Simulation summary

| Crystal | Symmetry | Functional | Remark | Dissociation barrier of adsorbed N2 (RPBE) [eV] | Dissociative adsorption barrier of gas-phase N2 (RPBE) [eV] | RPBE energy of N2 fragments coadsorbed on neighboring sites [eV] | RPBE transition-state energy for N2 dissociation [eV] |
|---|---|---|---|---|---|---|---|
| Al2CoMn(102) | #123 | RPBE | on (102), next to Al and Mn | 1.24 | 1.08 | -0.37 | 1.08 |